Calculated properties

According to r2SCAN+rVV10, Cs3Bi2 in C2/c, No. 15 has an absorptive part of the interband relative permittivity at 3 eV of 10 and an absorptive part of the interband relative permittivity at 5 eV of 4.5.
According to r2SCAN meta-GGA, La7Bi in Fm-3m, No. 225 has an absorptive part of the interband relative permittivity at 3 eV of 9.4 and an absorptive part of the interband relative permittivity at 5 eV of 5.1.
At the r2SCAN meta-GGA level, La7Co2Ag2 in Imm2, No. 44 shows an absorptive part of the interband relative permittivity at 3 eV of 11 and an absorptive part of the interband relative permittivity at 5 eV of 3.9.
According to r2SCAN meta-GGA, MgIr4B4 in P42/nmc, No. 137 has an absorptive part of the interband relative permittivity at 0.5 eV of 35, an absorptive part of the interband relative permittivity at 0.75 eV of 25, an absorptive part of the interband relative permittivity at 1 eV of 24, an absorptive part of the interband relative permittivity at 1.25 eV of 20, an absorptive part of the interband relative permittivity at 1.5 eV of 17 and an absorptive part of the interband relative permittivity at 2 eV of 20.
According to r2SCAN meta-GGA, Hf6AlBi2 in P-62m has an absorptive part of the interband relative permittivity at 3 eV of 15 and an absorptive part of the interband relative permittivity at 5 eV of 10.
According to r2SCAN meta-GGA, YSc4Cu5 in P4/mmm, No. 123 has an absorptive part of the interband relative permittivity at 0.5 eV of 77, an absorptive part of the interband relative permittivity at 0.75 eV of 47, an absorptive part of the interband relative permittivity at 1 eV of 16, an absorptive part of the interband relative permittivity at 1.25 eV of 8.1, an absorptive part of the interband relative permittivity at 1.5 eV of 6.6 and an absorptive part of the interband relative permittivity at 2 eV of 7.5.
At the r2SCAN meta-GGA level, BaMg4AgZn2 in R-3m, No. 166 shows an absorptive part of the interband relative permittivity at 0.5 eV of 69, an absorptive part of the interband relative permittivity at 0.75 eV of 57, an absorptive part of the interband relative permittivity at 1 eV of 38, an absorptive part of the interband relative permittivity at 1.25 eV of 30, an absorptive part of the interband relative permittivity at 1.5 eV of 26 and an absorptive part of the interband relative permittivity at 2 eV of 24.
According to r2SCAN meta-GGA, SrAg3Sn in Cm, No. 8 has an absorptive part of the interband relative permittivity at 3 eV of 7.9 and an absorptive part of the interband relative permittivity at 5 eV of 4.0.
At the r2SCAN meta-GGA level, Co4Al3Si in P4/mmm, No. 123 shows an absorptive part of the interband relative permittivity at 3 eV of 11 and an absorptive part of the interband relative permittivity at 5 eV of 9.2.
At the r2SCAN meta-GGA level, Pt4SnSi in R-3m, No. 166 shows an absorptive part of the interband relative permittivity at 3 eV of 14 and an absorptive part of the interband relative permittivity at 5 eV of 8.3.
At the r2SCAN+rVV10 level, KInH in R-3m, No. 166 shows an absorptive part of the interband relative permittivity at 3 eV of 5.9 and an absorptive part of the interband relative permittivity at 5 eV of 7.0.
At the r2SCAN meta-GGA level, ScAg2Au in I-4m2, No. 119 shows an absorptive part of the interband relative permittivity at 3 eV of 9.5 and an absorptive part of the interband relative permittivity at 5 eV of 7.8.
According to r2SCAN meta-GGA, TiIr3B4 in P63/m, No. 176 has an absorptive part of the interband relative permittivity at 0.5 eV of 29, an absorptive part of the interband relative permittivity at 0.75 eV of 29, an absorptive part of the interband relative permittivity at 1 eV of 31, an absorptive part of the interband relative permittivity at 1.25 eV of 22, an absorptive part of the interband relative permittivity at 1.5 eV of 24 and an absorptive part of the interband relative permittivity at 2 eV of 24.
According to r2SCAN meta-GGA, Cu2AuZn5 in Fmmm, No. 69 has an absorptive part of the interband relative permittivity at 3 eV of 9.3 and an absorptive part of the interband relative permittivity at 5 eV of 4.6.
According to r2SCAN meta-GGA, Y2MgInN in P4/mmm, No. 123 has an absorptive part of the interband relative permittivity at 3 eV of 14 and an absorptive part of the interband relative permittivity at 5 eV of 6.8.
At the r2SCAN meta-GGA level, GdSi in Pnma shows an absorptive part of the interband relative permittivity at 0.5 eV of 48, an absorptive part of the interband relative permittivity at 0.75 eV of 26, an absorptive part of the interband relative permittivity at 1 eV of 21, an absorptive part of the interband relative permittivity at 1.25 eV of 17, an absorptive part of the interband relative permittivity at 1.5 eV of 17 and an absorptive part of the interband relative permittivity at 2 eV of 14.